- Al5C3N (P6_3/mmc, No. 194): r²SCAN gap slope with pressure 0.2 meV/GPa, theoretical gap slope with log volume -0.04 eV, theoretical least direct gap slope with log volume 0.11 eV, hydrostatic bulk modulus 180 GPa
- CuLaRhZn (R3m, No. 160): r²SCAN bulk modulus 83 GPa
- Cu2RbSe2Tl (Cmcm, No. 63): r2SCAN+rVV10 mean Bader basin volume (Rb) 27.3 Å³, mean Bader basin volume (Tl) 30.4 Å³, mean Bader basin volume (Cu) 17.8 Å³, mean Bader basin volume (Se) 34.2 Å³
- As3CdFeSbSn2 (Cm, No. 8): r²SCAN (remark: not the ground state) density 5.552 g/cm³, mean distance to the nearest neighbour 2.533 Å, lattice constant a 8.496 Å, lattice constant b 8.621 Å, lattice constant c 7.450 Å, β of the conventional cell 124.4 °
- Au2Ca3Sb2Sr (P-4m2, No. 115): PET-OMAD-S (machine-learned potential) transverse speed of sound in a polycrystal 1.936 km/s, elastic Debye temperature 216.1 K
- Ni6In2N (Fm-3m): PBEsol shear modulus (Hill average) 59.12 GPa, Young's modulus (Hill average) 160.0 GPa, elastic constant C11 234.2 GPa, elastic constant C12 155.7 GPa, elastic constant C44 77.81 GPa, Poisson's ratio (Hill average) 0.353
- AlGePSr2 (P2_1/m, No. 11), Li replacing Sr, site 2e at 0.18 0.25 0.4, in the growth that favours it most: r2SCAN+rVV10 with HSE06 band edges formation energy with Fermi level at valence band top (charge +1) 2.36 eV, formation energy with Fermi level at valence band top (charge 0) 1.96 eV, formation energy with Fermi level at valence band top (charge -1) 1.97 eV
- Na3LiZnTeO6 (C2), at 300 K: r²SCAN lattice thermal conductivity (a) 3.7 W/(m K), lattice thermal conductivity (b) 3.6 W/(m K), lattice thermal conductivity (c) 3.4 W/(m K)
- 1T-Ta2CS2 (P-3m1): r2SCAN+rVV10 mean phonon frequency (Ta) 140 cm-1, mean phonon frequency (C) 598 cm-1, mean phonon frequency (S) 305 cm-1
- B5Mg2V (Cmcm, No. 63), (131) facet: r²SCAN surface energy 2.0 J/m2
- CaPd2Sc2 (P4/mbm, No. 127): r²SCAN mean Bader basin volume (Ca) 15.6 Å³, mean Bader basin volume (Sc) 12.9 Å³, mean Bader basin volume (Pd) 32.2 Å³
- tetragonal O3SrTi, Cu replacing Ti, 1 in 8: vdW-DF3-opt2 substitution energy 9.7 eV
- GaAl4BAs6 (P3m1): GFN1-xTB (tight binding) shear modulus (Hill average) 30.01 GPa, Young's modulus (Hill average) 79.39 GPa, elastic constant C11 116.9 GPa, elastic constant C12 55.44 GPa, elastic constant C13 46.34 GPa, elastic constant C33 143.3 GPa
- Si(001) contacted by WSi2, with segregated S: r²SCAN interface energy 1.55 J/m²
- BGaIr3 (R-3m, No. 166): MACE-MPA-0 (machine-learned potential) (remark: without LO-TO splitting) highest zone-center phonon 583 cm-1
- Au3Cu3Pt2 (P2/m, No. 10), P2/m order with 53% unlike pairs: TM (remark: doubtful: it includes the strain energy of another functional's geometry) formation energy 0.0 eV/atom
- Nb3S4(11-20) on a MnTe(10-10) substrate: r2SCAN+rVV10 shortest distance across 2.43 Å, interface dipole -0.05 eV
- MoO5Tc (P-62m, No. 189): r2SCAN+U density 4.33 g/cm³, energy above competing phases 223 meV/atom
- BaCu2S4Sn (P3_121, No. 152), self-trapped electron: r²SCAN (remark: no self-trapped carrier was found) trapping energy 0.00 eV
- Al2Fe9La (P4/mbm, No. 127): r²SCAN electrons per atom (filled shells, Al 3p) 2.7, band centre from the Fermi level (filled shells, Al 3p) -3.20 eV
- GeK3Po3 (C2/c, No. 15): r2SCAN+rVV10 formation energy -0.8 eV/atom
- NiAs-type PtSn: r²SCAN density 12.84 g/cm³, energy above competing phases -84 meV/atom, cohesive energy 5.08 eV/atom, states at Fermi level 0.34 per eV per atom [observed: density = 13.18 g/cm³ (niggliite, nickeline group)]
- InNbS2 (P-6m2): r²SCAN field gradient Vzz (In) 3.61 ×10²¹ V/m², field gradient's asymmetry (In) 0.00, quadrupole coupling size (In) 67.3 MHz, highest NQR line (In) 11.2 MHz, field gradient Vzz (Nb) -4.89 ×10²¹ V/m², field gradient's asymmetry (Nb) 0.00
- Cu2GaMg3 (Fd-3m, No. 227): r²SCAN quadrupole coupling size (Cu) 3.54 MHz, highest NQR line (Cu) 1.77 MHz, field gradient Vzz (Ga) -7.74 ×10²¹ V/m², field gradient's asymmetry (Ga) 0.00, quadrupole coupling size (Ga) 32.0 MHz, highest NQR line (Ga) 16.0 MHz